DFT results

Calculations on AgTlO2 (R-3m) with DFT-LDA yield a unit cell volume (hexagonal axes) of 190.5 Å³, a number of formula units Z of 3 and a volume per atom of 15.88 Å³.